According to LDA, cubic Pb31VSe32 in Pm-3m, #221 has a cell volume V (Z = 1) of 1743 Å³ and a volume per atom of 27.24 Å³.
At the r²SCAN level, trigonal HfBeBC in P-3m1, #164 shows a cell volume V of 75.68 Å³ and a number of formula units Z of 2.
At the HSE level, trigonal Sc9In3N2 in P-3m1, #164 shows a cell volume V of 270.5 Å³, a number of atoms in the cell of 14 and a volume per atom of 19.32 Å³.
At the AM05 level, Ba3P3O10Cl in Pca21 shows a cell volume V (Z = 4) of 1142 Å³.
According to r2SCAN+D3(BJ), triclinic C4H8N10O8 in P-1, #2 has a cell volume V of 283.7 Å³, a number of atoms in the cell of 30 and a volume per atom of 9.456 Å³.
At the r2SCAN+rVV10 level, monoclinic Bi2SO5 in P2/c, #13 shows a cell volume V (64 atoms) of 884.5 Å³ and a volume per atom of 13.82 Å³.
At the GGA-PBEsol level, TaWMoRu in F-43m shows a cell volume V of 247.0 Å³ and a number of atoms in the cell of 16.
At the Stillinger-Weber (force field) level, trigonal Cd3Se2Te in P31m, #157 shows a cell volume V (12 atoms) of 356.0 Å³.